Calculated properties

## AsTeSe3 (space group P21/m, #11)
HSE06 + spin-orbit coupling results
undoped conductivity over relaxation time (300 K): 99 ×10¹⁸ per Ω m s
undoped conductivity over relaxation time (600 K): 97 ×10¹⁸ per Ω m s
undoped conductivity over relaxation time (900 K): 96 ×10¹⁸ per Ω m s

## intermetallic Sr2CaPd2 (space group P4/mbm, #127)
DFT (r2SCAN) results
permittivity at 633 nm (ε1): -3.3
permittivity at 633 nm (ε2): 13

## intermetallic VIr2Zn (space group P4/mmm, #123), biaxially strained by -1% in the (001) plane
r2SCAN+rVV10 results
density of states within about 0.2 eV of the Fermi level: 0.725 states/eV per atom
mean Fermi velocity: 5.099 10⁵ m/s

## BaZnAsF (space group P4/nmm), Co on Zn's site
r2SCAN with HSE06 band edges results
transition level above valence band (0/-1): 0.93 eV

## junction between Ba0.5Pb0.5Zr0.75Hf0.25O3 and PbSnO3, (001) orientation, at the in-plane lattice constant of SrHfO3
a dielectric-dependent hybrid + spin-orbit coupling results
hole barrier from the first layer into the second: -0.0787 eV
calculated first layer's gap: 4.24 eV
calculated second layer's gap: 3.03 eV

## intermetallic Sc4Pt2Au (space group R-3m, #166)
DFT (r2SCAN) results
width of hyperbolic range: 0.00 eV
mean interband ε2 from 800 to 2500 nm: 38

## rubidium beryllium oxide Rb2BeO2 (space group I4/mmm, #139)
HSE06+BSE results
binding energy of the lowest direct exciton: 0.966 eV
refractive index at 589 nm with excitons: 1.758

## Cs2NaBP2 (space group C2/m, #12)
r2SCAN+rVV10 results
distance to the next valence band: 0.05 eV

## Y5GeSi2 (space group I4/mcm, #140)
DFT (r2SCAN) results
nearest neighbours (Si–Si): 2.76 Å
nearest neighbours (Y–Si): 2.93 Å
nearest neighbours (Y–Ge): 3.17 Å

## KBiO3 (space group Fd-3m)
hybrid DFT (HSE06) results
calculated least direct gap: 1.09 eV

## Li2CrO2F (space group P-3m1, #164)
r2SCAN+U results
electron mass (in the ab plane): 3.0 m_e

## niobium vanadium manganese boride Nb2VMn5B2 (space group P4/mbm, #127)
DFT (r2SCAN) results
field gradient Vzz (Nb): 2.96 ×10²¹ V/m²
field gradient's asymmetry (Nb): 0.98
quadrupole coupling size (Nb): 22.9 MHz
highest NQR line (Nb): 3.50 MHz
field gradient Vzz (V): -1.55 ×10²¹ V/m²
field gradient's asymmetry (V): 0.00